ordered GaP0.5Sb0.5 (space group Pmn2_1, No. 31) by WC (remark: doubtful: it includes the strain energy of another functional's geometry) => heat of formation -0.2 eV per atom
Na5Nb2F13 (space group C2/m, No. 12) by r2SCAN => heat of formation -3.2 eV per atom
Li4BaAs2 (space group R-3m) by PBEsol => heat of formation -0.9 eV per atom